tetragonal WMgSr2O6 by HSE -> cell volume 247.0 Å³, number of formula units Z 2
Zn4CdSe4Te in I-4m2 by GGA-PBEsol -> unit cell volume 491.7 Å³, number of formula units Z 2
rock-salt TiN in Fm-3m by optB88-vdW -> conventional cell volume 76.51 Å³, number of atoms in the cell 8
sodium chloride (Na2Cl3) in R-3c by LDA -> conventional cell volume (hexagonal axes) 647.4 Å³, number of formula units Z 6, volume per atom 21.58 Å³
Tl2Cr3Se6O18 in P1 by PBE+U -> volume of the unit cell (29 atoms) 481.7 Å³
rubidium cerium holmium selenide (Rb3CeHo3Se8) in R-3m by r2SCAN+rVV10 -> cell volume V (hexagonal axes) 1427 Å³, number of atoms in the cell 45, volume per atom 31.72 Å³
Mg2Si5O12 in Ima2 by r²SCAN -> unit-cell volume (Z = 4) 1091 Å³, volume per atom 14.36 Å³
Ni12AlP3 in P4/mmm by SevenNet-0 (machine-learned potential) -> conventional cell volume (Z = 1) 170.2 Å³